DFT results

When MoIrAu [P21/m] is calculated with vdW-DF-C09, the unit cell volume (Z = 2) is 92.06 Å³.
When scandium indium gallium oxide (Sc2InGaO6) [#146] is calculated with SevenNet-l3i5 (machine-learned potential), the unit cell volume (hexagonal axes) is 352.9 Å³ and the number of formula units Z is 3.